In the lab, Fe3Al (Fm-3m) shows a saturation moment per atom of 1.3 μB. Within r2SCAN, Fe3Al [Fm-3m] is found to have a total magnetic moment per atom of 1.86 μ_B/atom.
Bi2ZnCoO6 [R3] was studied in r2SCAN+U, where its Co–O nearest-neighbor distance equals 1.92 Å, its Zn–O nearest-neighbor distance equals 2.02 Å and its Bi–O nearest-neighbor distance equals 2.25 Å.
Within r2SCAN, Ti8Ni3Pd [P4/mmm] is found to have an avg. Bader vol. (Ni) of 17.8 Å³ and an avg. Bader vol. (Pd) of 21.0 Å³.
Within r2SCAN+rVV10, Hf3TlC [Pm-3m] is found to have a K_0 of 156 GPa.
Within r2SCAN with HSE06 band edges, interstitial O (O_i) in Ba2AlNbO6 [Fm-3m] is found to have an E_ZPL (hole capture, initial charge -1) of 3.53 eV, an E_rel (h⁺ capture at q = -1) of 2.14 eV, an average phonon energy ⟨ħω⟩ for hole trapping at a defect of charge -1 of 38 meV, a Huang–Rhys factor (lower bound) for hole capture in the -1 charge state of 55.6, a classical NMP hole-capture barrier (initial charge state -1) of 0.22 eV and an emission peak energy for radiative hole capture in charge state -1 of 1.39 eV.
GeSiS [P-1] was studied in r2SCAN+rVV10, where its theoretical bandgap energy equals 0.59 eV.
HfSi2GeSe8 [Cmm2] was studied in PBEsol, where its minimum optical phonon frequency ω_min at the Γ point (imaginary modes negative) equals -78.20 cm^-1.
Within r2SCAN, Ta4IrC2 [Cmcm] is found to have a ρλ along the worst axis of 22.9 ×10⁻¹⁶ Ω m².
InGaAl3Sb5 [Cm] (+1.6% biaxial strain in the (001) plane, other dimensions held) was studied in GAM, where its ΔE vs. the undeformed cell equals 4.370 meV per atom and its mean in-plane normal stress in the tension-positive convention equals 1.410 GPa.
Within r2SCAN, TiPd5Cu2 [I4/mmm] is found to have a Ti 3d projected DOS at the Fermi level (states/eV per Ti atom) of 0.81, a Pd 4d projected DOS at the Fermi level (states/eV per Pd atom) of 0.10 and a Cu 3d projected DOS at the Fermi level (states/eV per Cu atom) of 0.097.
Dy(IO3)3 [P21/c] was studied in HSE06 (remark: 4f levels left out), where its theoretical bandgap energy equals 4.90 eV.
MgIn2Ga2O7 [P63mc] was studied in r2SCAN, where its K_0 equals 181 GPa.
Within r2SCAN, Li2MgCl4(211) [Imma] is found to have a surface energy of 0.27 J/m².
Hf4TiRu5 [P4/mmm] was studied in r2SCAN, where its Hf 5d projected DOS at the Fermi level (states/eV per Hf atom) equals 0.16, its Ti 3d projected DOS at the Fermi level (states/eV per Ti atom) equals 0.29 and its Ru 4d projected DOS at the Fermi level (states/eV per Ru atom) equals 0.11.
Ca(BF4)2 [C2/c] was studied in r2SCAN + SOC, where its band gap E_g including spin-orbit coupling (r2SCAN) equals 9.41 eV.
LiAgPuBr6 [P-31c] was studied in HSE06, where its theoretical smallest direct band-gap energy E_g,dir equals 1.58 eV.